First-principles data

crystal & space group & case & functional & result \\
\hline
Hg$_2$As$_3$Cl & C2/c & - & r²SCAN+rVV10 & hole effective mass at 5° from the normal to the bc plane 0.52 m0; effective hole mass along a direction tilted 5° from the c axis 0.70 m0; m*$_h$,b 0.81 m0 \\
C$_{17}$H$_{13}$N$_3$OS & P2$_1$/m & - & r²SCAN+rVV10 & absolute value of eQV_zz/h at the sulfur nucleus 30.5 MHz; highest nuclear quadrupole resonance frequency of sulfur 16.9 MHz \\
Sn$_3$SbAs$_2$ & Fmm2 & - & r²SCAN+rVV10 & reflectivity at 450 nm 70 %; reflectivity at 550 nm 68 %; reflectivity at 633 nm 63 %; reflectivity at 650 nm 62 % \\
PdAl$_2$ & Fm$\bar{3}$m & at 8 GPa & LDA & density of states within about 0.2 eV of the Fermi energy 0.367 states/eV per atom; ⟨v$_F$⟩ 10.79 10⁵ m/s \\